First-principles data

hexagonal La2O3 (space group P-3m1), Y on La's site next to Zr on La's site | HSE06 (remark: shallow levels aren't counted) | highest stable charge state 1 e | lowest stable charge state -1 e
4H-SiC (space group P63mc), pair made of nitrogen in an interstitial position and oxygen in an interstitial position | HSE06 (remark: N_i–O_i can rearrange into a lower defect; shallow levels aren't counted) | highest stable charge state 2 e | lowest stable charge state -1 e
CuAu-type In0.5Ga0.5As, pair made of beryllium replacing gallium and a vacant gallium site, alloy in an ordered configuration | HSE06 (remark: Be_Ga–v_Ga(0) can rearrange into a lower defect; the host may rearrange around Be_Ga–v_Ga(0); Be_Ga–v_Ga can rearrange into a lower defect; shallow levels aren't counted) | highest stable charge state 0 e
theta-Al2O3, pair made of nitrogen replacing oxygen and silicon replacing aluminum | HSE06 (remark: shallow levels aren't counted) | highest stable charge state 2 e | lowest stable charge state 0 e